crystal; space group; functional; mean atomic volume [Å^3/atom]
Cs3SnCl7; No. 127; r²SCAN+rVV10; 33.0
B2PSb; No. 160; PBEsol; 14.6
Ta2Cu2C; No. 166; BEEF-vdW; 14.0
MoWTe4; P-6m2; rev-vdW-DF2; 25.4